Q: What does r2SCAN give for Au2In3Ga (P-4m2, #115)?
A: The hull distance is 23 meV per atom, the crystal binding energy relative to isolated atoms is 3.08 eV per atom, the total DOS at the Fermi energy is 0.30 per eV per atom, the unenhanced Sommerfeld coefficient γ is 4.26 mJ/(mol K²), the D_calc is 9.90 g/cm³ and the E_form (SOC) is -0.287 eV per atom.